Calculated properties

At the EAM (force field) level, Nb (Fddd) shows a lowest Γ-point phonon frequency excluding acoustic modes (imaginary reported as negative) of 108.6 cm-1. At the PBEsol level, BaLiSi (P63/mmc) shows a lowest Γ-point phonon frequency excluding acoustic modes (imaginary reported as negative) of 64.03 cm-1. At the SevenNet-l3i5 (machine-learned potential) level, Mo2Mn3Si (R-3m) (on the lattice of Nb2Mn3Si) shows a lowest Γ-point phonon frequency excluding acoustic modes (imaginary reported as negative) of 74.55 cm-1. At the PBEsol level, C6MoSi4Zr (Pmm2) shows a lowest Γ-point phonon frequency excluding acoustic modes (imaginary reported as negative) of 64.04 cm-1. According to HSE06, AlIn3P3Sb (Pmm2) has a lowest Γ-point phonon frequency excluding acoustic modes (imaginary reported as negative) of 64.08 cm-1. At the HSE06 level, B2 MnNi (Pm-3m) (+1.6% [110] uniaxial strain, lateral dimensions fixed) shows a lowest Γ-point phonon frequency excluding acoustic modes (imaginary reported as negative) of 240.9 cm-1. According to PBEsol, NaAlSe2 (C2) (-1.2% uniaxial strain along [010]) has a lowest Γ-point phonon frequency excluding acoustic modes (imaginary reported as negative) of 51.05 cm-1, a one-third of the trace of the high-frequency dielectric tensor of 3.045 and a polarization-averaged long-wavelength refractive index of 1.745. At the r2SCAN level, K4Sb2Zn (R-3m) ((10-10)-plane biaxial strain: +1%) shows a lowest Γ-point phonon frequency excluding acoustic modes (imaginary reported as negative) of 26.92 cm-1.